| compound | theory | result |
|---|---|---|
| cubic ZnSe(100) covered by cubic Cr(100), coincidence cell 2 | r2SCAN+rVV10 | d_min (film–substrate) 2.45 Å; interface dipole potential step ΔV -2.48 eV |
| tetragonal Bi2OS2(001) covered by monoclinic Sr2Ru3O10(10-1) | r2SCAN+rVV10 | d_min (film–substrate) 1.61 Å; interface dipole potential step ΔV 0.31 eV |
| cubic SrO(100) covered by cubic YH2(111) | r2SCAN+rVV10 | d_min (film–substrate) 2.24 Å; interface dipole potential step ΔV 1.70 eV |
| P-3m1 Ni2In3(10-10) on P63mc GaN(10-10) | r2SCAN+rVV10 | d_min (film–substrate) 2.18 Å; interface dipole potential step ΔV -0.499 eV |
| Pm-3m Ti3AlC(100) on P-42m AgIn5Se8(001) | r2SCAN+rVV10 | d_min (film–substrate) 2.58 Å; interface dipole potential step ΔV -0.97 eV |
| P42/mnm IrO2(100) on P63/mmc Sc2O2S(0001) | r2SCAN+rVV10 | d_min (film–substrate) 1.96 Å; interface dipole potential step ΔV 1.23 eV |
| cubic ZnGa2O4(100) covered by orthorhombic ZrSi2(010) | r2SCAN+rVV10 | d_min (film–substrate) 1.98 Å |
| C2/m Ni3Sn4(100) on Fm-3m LaMg3(100) | r2SCAN+rVV10 | d_min (film–substrate) 2.55 Å |
| orthorhombic BaAu2P4(001) covered by cubic Rb2S(110) | r2SCAN+rVV10 | d_min (film–substrate) 2.22 Å |
| Pn-3m SiC2N4(100) on P41212 TeO2(101) | r2SCAN+rVV10 | d_min (film–substrate) 1.63 Å |
| P63/mcm Zr5Si3(10-10) on F-43m ZnS(110) | r2SCAN+rVV10 | d_min (film–substrate) 2.56 Å; interface dipole potential step ΔV -0.35 eV |
| cubic CeO2(111) covered by cubic Pt(100) | r2SCAN+rVV10 | d_min (film–substrate) 2.08 Å; interface dipole potential step ΔV 1.30 eV |
| cubic SrTiO3(110) covered by rhombohedral BiAlO3(11-20) | r2SCAN+rVV10 | d_min (film–substrate) 1.85 Å |
| Fddd TiSi2(010) on R-3m Ba3As2O8(0001) | r2SCAN+rVV10 | d_min (film–substrate) 1.83 Å; interface dipole potential step ΔV 3.48 eV |
| tetragonal CoF2(101) covered by rhombohedral NiS(10-11) | r2SCAN+rVV10 | d_min (film–substrate) 2.15 Å |
| rhombohedral BiAlO3(11-20) covered by hexagonal Mg(0001) | r2SCAN+rVV10 | d_min (film–substrate) 1.89 Å; interface dipole potential step ΔV -0.646 eV |
| cubic C(110) covered by monoclinic GdNbO4(010) | r2SCAN+rVV10 | d_min (film–substrate) 1.45 Å |
| monoclinic Y2SiO5(11-1) covered by cubic Pd(111) | r2SCAN+rVV10 | d_min (film–substrate) 2.02 Å; interface dipole potential step ΔV 1.45 eV |
| rhombohedral MoS2(0001) covered by hexagonal Ti3AlC2(0001) | r2SCAN+rVV10 | d_min (film–substrate) 2.49 Å; interface dipole potential step ΔV -0.202 eV |
| orthorhombic TlI(111) covered by TiSi2(001) (Cmcm) | r2SCAN+rVV10 | d_min (film–substrate) 2.86 Å; interface dipole potential step ΔV 0.24 eV |
| tetragonal InGaP2(100) [zincblende (110)] covered by cubic TbZn(110) | r2SCAN+rVV10 | d_min (film–substrate) 2.69 Å; interface dipole potential step ΔV -0.53 eV |
| cubic GaAs(111)A covered by hexagonal PrBr3(10-10), coincidence cell 2 | r2SCAN+rVV10 | d_min (film–substrate) 2.37 Å |
| monoclinic Lu2Si2O7(110) covered by cubic NbN(100) | r2SCAN+rVV10 | d_min (film–substrate) 2.15 Å; interface dipole potential step ΔV -0.37 eV |
| tetragonal Bi2OS2(001) covered by hexagonal Nb4AlC3(0001) | r2SCAN+rVV10 | d_min (film–substrate) 2.43 Å; interface dipole potential step ΔV 0.322 eV |
| SiO2(110) (I-42d) covered by hexagonal ZnO(10-10) | r2SCAN+rVV10 | d_min (film–substrate) 1.64 Å |
| cubic SiGe(110) covered by cubic LaRh2(110) | r2SCAN+rVV10 | d_min (film–substrate) 2.31 Å; interface dipole potential step ΔV -1.48 eV |
| tetragonal Ba2ZrS4(001) covered by cubic K(100) | r2SCAN+rVV10 | d_min (film–substrate) 2.97 Å; interface dipole potential step ΔV -0.692 eV |
| Pnma GeS(001) on Fd-3m MgIn2S4(100) | r2SCAN+rVV10 | d_min (film–substrate) 2.40 Å |
| tetragonal Cu2ZnSnSe4(001) covered by cubic Cu3NbSe4(100) | r2SCAN+rVV10 | d_min (film–substrate) 2.36 Å |
| cubic MgAl2O4(110) covered by cubic Nb(110) | r2SCAN+rVV10 | d_min (film–substrate) 2.20 Å; interface dipole potential step ΔV 1.52 eV |
| monoclinic Pd7Se2(001) covered by rhombohedral Ni3S2(01-12) | r2SCAN+rVV10 | d_min (film–substrate) 2.28 Å |
| cubic CoCr2O4(100) covered by cubic CrN(100) | r2SCAN+rVV10 | d_min (film–substrate) 1.90 Å; interface dipole potential step ΔV -1.25 eV |